| formula | space group | functional | magnetization due to electron spin [T] |
|---|---|---|---|
| MnFe5Ge3 | P-31m | r2SCAN with spin–orbit coupling | 1.17 |
| tetragonal Ti4CrRh3 | P4/mmm, no. 123 | r2SCAN with spin–orbit coupling | 0.05 |
| orthorhombic ScFeB2 | Pnma, no. 62 | r2SCAN with spin–orbit coupling | 0.31 |
| rhombohedral BaNbF6 | R-3m, no. 166 | r2SCAN with spin–orbit coupling | 0.06 |
| rhombohedral CdMn2SnO6 | R3, no. 146 | r2SCAN with spin–orbit coupling | 0.81 |
| orthorhombic Fe6Pd5Au | Immm, no. 71 | r2SCAN with spin–orbit coupling | 1.44 |
| Hf2Mn2Ga | P4/mbm | r2SCAN with spin–orbit coupling | 0.71 |
| tetragonal CoPt9In2 | P4/mmm, no. 123 | r2SCAN with spin–orbit coupling | 0.21 |
| LaNi4Pd | Cmmm | r2SCAN with spin–orbit coupling | 0.23 |
| tetragonal MnNi5As | P4/mmm, no. 123 | r2SCAN with spin–orbit coupling | 0.69 |
| tetragonal Fe3Ni | P4/mmm, no. 123 | r2SCAN with spin–orbit coupling | 2.35 |
| Fe2Rh3Zn | P4/mmm | r2SCAN with spin–orbit coupling | 1.33 |